First-principles data

SiO$_{2}$ (101) [P4$_{1}$2$_{1}$2] (distorted by relaxation) on top of Ti (0001) was studied in r2SCAN+rVV10 (remark: an idealized interface; this method failed its lab check), where its static (relaxed-ion) inverse interfacial capacitance equals -3.4 m²/F and its relaxed-ion EOT penalty equals -1.2 Å.

Within r2SCAN+rVV10, Zr$_{3}$GeO$_{8}$ (001) on top of tetragonal MoO$_{2}$ (001) (remark: an idealized interface; this method failed its lab check) is found to have a static (relaxed-ion) inverse interfacial capacitance of 1.9 m²/F and a relaxed-ion EOT penalty of 0.7 Å.

LaLuO$_{3}$ (100) on top of Fe (110) was studied in r2SCAN+rVV10 (remark: an idealized interface; this method failed its lab check), where its static (relaxed-ion) inverse interfacial capacitance equals -1.4 m²/F and its relaxed-ion EOT penalty equals -0.5 Å.

CaZrO$_{3}$ (001) on top of Nb (110) was studied in r2SCAN+rVV10 (remark: an idealized interface; this method failed its lab check), where its static (relaxed-ion) inverse interfacial capacitance equals -0.3 m²/F and its relaxed-ion EOT penalty equals -0.1 Å.